Task: estimate the r²SCAN+rVV10 result for Cu3KAs2 (space group #12).
Answer: volume of the unit cell 428.2 Å³ and number of formula units Z 4

Task: estimate the r²SCAN+rVV10 result for NpBi2Tl3Se6 (space group #12).
Answer: volume of the unit cell 713.8 Å³, number of formula units Z 2 and volume per atom 29.74 Å³

Q: What does LDA give for LaSb2O4I (space group #123)?
A: The volume of the unit cell (Z = 1) is 139.2 Å³.

Q: What does r2SCAN give for ordered InAs0.8Sb0.2 (space group #82)?
A: The volume of the unit cell is 595.0 Å³ and the number of atoms in the cell is 20.

Q: What does r2SCAN give for WSiC2 (space group #160)?
A: The volume of the unit cell (hexagonal axes) is 139.4 Å³ and the number of formula units Z is 3.

Task: estimate the r2SCAN result for Al3FeY3Si2 (space group #189).
Answer: volume of the unit cell 172.0 Å³ and number of atoms in the cell 9

Q: What does rev-vdW-DF2 give for VMoC (space group P3m1)?
A: The volume of the unit cell is 35.11 Å³, the number of atoms in the cell is 3 and the volume per atom is 11.70 Å³.

Q: What does HSE06+D3(BJ) give for As3SeS2Cl3 (space group #146)?
A: The volume of the unit cell (hexagonal axes, Z = 3) is 595.5 Å³.

Q: What does r2SCAN give for AuNa2As (space group #152)?
A: The volume of the unit cell is 292.6 Å³ and the number of atoms in the cell is 12.

Task: estimate the MACE-MPA-0 (machine-learned potential) result for InAgO (space group P4/mmm).
Answer: volume of the unit cell (Z = 1) 51.84 Å³

Task: estimate the LDA result for In4GaAlAs6 (space group Cm).
Answer: volume of the unit cell 615.8 Å³ and number of formula units Z 2

Task: estimate the SevenNet-l3i5 (machine-learned potential) result for BiSn4Ga2As (space group #82).
Answer: volume of the unit cell (Z = 2) 518.9 Å³ and volume per atom 32.43 Å³

Task: estimate the HSE06 result for In3Sc2LaN6 (space group #156).
Answer: volume of the unit cell (Z = 1) 155.7 Å³

Q: What does PBEsol give for Ga2BAlN3As (space group #6)?
A: The volume of the unit cell is 94.68 Å³, the number of formula units Z is 1 and the volume per atom is 11.83 Å³.

Q: What does PBE give for β′-AgZn?
A: The volume of the unit cell is 31.70 Å³, the number of atoms in the cell is 2 and the volume per atom is 15.85 Å³.

Q: What does r2SCAN give for Cu2CaSr2TlO7 (space group #123)?
A: The volume of the unit cell is 169.3 Å³ and the number of formula units Z is 1.